DFT results

hexagonal C2Ta3 (P63/mmc)
functional: DFT-r2SCAN
cell volume (Z = 2): 132.8 Å³
volume per atom: 13.28 Å³